First-principles data

At the r²SCAN+rVV10 level, germanium-selenium-sulfur glass (31 at.% Ge, 46 at.% Se and 23 at.% S) (remark: a learned potential made the glass) shows a density of 3.55 g/cm³.

At the r2SCAN level, Cu3Sc [No. 221] shows a density of 6.85 g/cm³, a decomposition energy (negative if stable) of 208 meV/atom, a cohesive energy per atom of 3.95 eV atom⁻¹ and a Fermi-level density of states of 0.61 per eV per atom.

At the r²SCAN+rVV10 level, Si26.4Al13O37.6N23.1 glass (remark: a learned potential made the glass) shows a density of 2.82 g/cm³.

At the r2SCAN level, glassy nickel-cobalt-silicon-boron (43 at.% Ni, 28 at.% Co, 17 at.% Si and 12 at.% B) (remark: a learned potential made the glass) shows a density of 7.770 g/cm³, a ⟨CN⟩ of 11.9, an average distance between bonded atoms of 2.427 Å and an E_form of -0.174 eV atom⁻¹.